Calculated properties

We ran r²SCAN on Ti3Nb3Ge4 (Amm2, No. 38) and found that its Ti 3d projected DOS at the Fermi level (states/eV per Ti atom) is 0.54, its Nb 4d projected DOS at the Fermi level (states/eV per Nb atom) is 0.49, its Ge 4s projected DOS at the Fermi level (states/eV per Ge atom) is 0.007 and its Ge 4p projected DOS at the Fermi level (states/eV per Ge atom) is 0.081.